Computed values

DFT-LDA run on In3Ga (space group Pm-3m) finished: volume of the unit cell (4 atoms) = 91.09 Å³
GFN1-xTB (tight binding) run on InGa2AlP2As2 (space group Cm) finished: volume of the unit cell = 370.8 Å³, number of formula units Z = 2
DFT-LDA run on Sc4AsSbBi2 (space group P2/m, monoclinic) finished: volume of the unit cell (8 atoms) = 186.7 Å³
r2SCAN+rVV10 run on CaZnTeSe (space group R3m, rhombohedral) finished: volume of the unit cell (hexagonal axes, 12 atoms) = 380.8 Å³
DFT (PBEsol) run on CsCaSbCl6 (space group P312) finished: volume of the unit cell = 319.5 Å³, number of atoms in the cell = 9
r2SCAN+rVV10 run on Pb2CdCl6 (space group Pmc21) finished: volume of the unit cell = 423.0 Å³, number of atoms in the cell = 18
SevenNet-l3i5 (machine-learned potential) run on CoCuIn (space group P3m1) finished: volume of the unit cell (Z = 2) = 87.73 Å³
MACE-MPA-0 (machine-learned potential) run on MoGeSi (space group I4mm, tetragonal) finished: volume of the unit cell (Z = 2) = 86.86 Å³, volume per atom = 14.48 Å³
r2SCAN+rVV10 run on KBe2CN3 (space group Cmcm, orthorhombic) finished: volume of the unit cell (Z = 4) = 374.9 Å³
r2SCAN meta-GGA run on intermetallic Hf3Rh2NiGa3 (space group P-62m, hexagonal) finished: volume of the unit cell (9 atoms) = 145.2 Å³
PBE+D3(BJ) run on LaI3 (space group P63/m) finished: volume of the unit cell = 306.2 Å³, number of formula units Z = 2, volume per atom = 38.28 Å³
r2SCAN+U run on FePaAsO5 (space group C2/c, monoclinic) finished: volume of the unit cell (Z = 4) = 512.6 Å³